First-principles data

Task: estimate the r2SCAN result for amorphous Zr64La36 oxynitride with 23% N (remark: a learned potential made the glass).
Answer: static dielectric constant 27.3

Task: estimate the r2SCAN result for 43.4ZrO₂-20.5Al₂O₃-36.1HfO₂ glass (mol%) (remark: a learned potential made the glass).
Answer: static dielectric constant 18.2

Q: What does r2SCAN give for 21HfO₂-79TeO₂ glass (mol%) (remark: a learned potential made the glass)?
A: The static dielectric constant is 18.333.

Q: What does r2SCAN give for 42.9In₂O₃-34.3SnO₂-22.9SiO₂ glass (mol%) (remark: a learned potential made the glass)?
A: The static dielectric constant is 12.9.

Task: estimate the r2SCAN result for amorphous Al64Hf36 oxynitride with 31% N (remark: a learned potential made the glass).
Answer: static dielectric constant 14.033